Simulation summary

Crystal & Symmetry & Functional & Result \\
\hline
Mo$_{2}$Te$_{3}$Se & R3m, No. 160 & r²SCAN+rVV10 & unit cell volume (hexagonal axes) 879.1 Å³; number of formula units Z 6 \\
CsAuMgTe2 & Cmme & PBEsol & unit cell volume (20 atoms) 687.8 Å³ \\
Ta$_{3}$AlB$_{8}$ & P6/mmm, No. 191 & r²SCAN & cell volume 108.0 Å³; number of formula units Z 1 \\
Ge2MnTe4 & R3m & rev-vdW-DF2 & cell volume (hexagonal axes) 562.0 Å³; number of atoms in the cell 21; volume per atom 26.76 Å³ \\
KCuSe & Cmcm, No. 63 & OFR2 & conventional cell volume 318.8 Å³; number of atoms in the cell 12 \\
Sn$_{2}$Te$_{2}$Se & C2/m, No. 12 & r²SCAN+rVV10 & cell volume (20 atoms) 609.6 Å³ \\
MnZnS2 & P-4m2 & LDA+U & volume of the unit cell (4 atoms) 75.69 Å³ \\
CaSc$_{2}$Ni & P4/nmm, No. 129 & r²SCAN & conventional cell volume (24 atoms) 613.2 Å³ \\
PdNi$_{5}$ & P$\bar{3}$m1, No. 164 & r²SCAN & volume of the conventional unit cell 68.57 Å³; number of formula units Z 1 \\
Ce2O2Te & P-3m1 & LDA+U & unit cell volume (Z = 1) 104.2 Å³ \\
Sc2Rh4TlAl & P4/mmm & r²SCAN & unit cell volume 126.3 Å³; number of atoms in the cell 8 \\
K$_{2}$LiScCl$_{6}$ & I4/m, No. 87 & HSE06 & cell volume (Z = 2) 504.7 Å³ \\
Pt$_{2}$GeSi & Pmma, No. 51 & PET-OMat-S (machine-learned potential) & unit-cell volume 126.0 Å³; number of atoms in the cell 8 \\
CuMgO2 & No. 141 & r²SCAN+U & volume of the unit cell 309.1 Å³; number of formula units Z 8 \\
Rb$_{2}$CdZn$_{2}$O$_{4}$ & C2/m, No. 12 & r²SCAN & conventional cell volume (18 atoms) 288.9 Å³ \\
Cs$_{2}$Na$_{4}$CuAgO$_{4}$ & Cmmm, No. 65 & HSE06 & cell volume V 448.7 Å³; number of atoms in the cell 24; volume per atom 18.70 Å³ \\
Al$_{2}$TaC$_{3}$ & P$\bar{3}$m1, No. 164 & PBEsol & unit-cell volume (6 atoms) 61.03 Å³; volume per atom 10.17 Å³ \\
PbSiC$_{2}$ & P6$_{3}$mc, No. 186 & SevenNet-l3i5 (machine-learned potential) & conventional cell volume 112.3 Å³; number of formula units Z 2 \\
HfTiAs & I4/mmm & r²SCAN+SOC & cell volume V (12 atoms) 206.6 Å³; volume per atom 17.22 Å³ \\
Cs$_{2}$RuO$_{4}$ & Pnma, No. 62 & r²SCAN & unit cell volume 633.9 Å³; number of formula units Z 4; volume per atom 22.64 Å³ \\
BaSrZn$_{2}$Sn$_{2}$ & P$\bar{3}$m1, No. 164 & vdW-DF3-opt2 & cell volume V 175.1 Å³; number of atoms in the cell 6; volume per atom 29.19 Å³ \\
8H-ZnS & P63mc & Stillinger-Weber (force field) & cell volume V 316.0 Å³; number of formula units Z 8; volume per atom 19.75 Å³ \\
VSe & Pnma, No. 62 & PBEsol & conventional cell volume 121.4 Å³; number of formula units Z 4 \\
Ca3Ag2Si & P4/mmm & MACE-MPA-0 (machine-learned potential) & unit cell volume 148.5 Å³; number of formula units Z 1 \\
NaSe$_{2}$F$_{2}$ & C2/m, No. 12 & LDA & cell volume V 170.4 Å³; number of atoms in the cell 10; volume per atom 17.04 Å³ \\
RbCrBr$_{3}$ & P2$_{1}$/c, No. 14 & r²SCAN+rVV10 & conventional cell volume (20 atoms) 593.8 Å³ \\
RaPdSi & Pnma, No. 62 & r²SCAN & unit cell volume (12 atoms) 343.7 Å³ \\
BaSr$_{3}$Te$_{4}$ & P4/mmm, No. 123 & PBEsol & unit cell volume (8 atoms) 301.7 Å³ \\
CsAs$_{4}$N$_{3}$O$_{6}$ & P6/mmm, No. 191 & r²SCAN+rVV10 & unit cell volume (14 atoms) 237.6 Å³ \\
L12 NbRu$_{3}$ & - & PBE & cell volume (Z = 1) 58.98 Å³; volume per atom 14.74 Å³ \\
KNaCd3O4 & Cm & r²SCAN & cell volume 300.8 Å³; number of atoms in the cell 18; volume per atom 16.71 Å³ \\
fcc Ag & - & PBEsol & unit cell volume 66.55 Å³; number of atoms in the cell 4 \\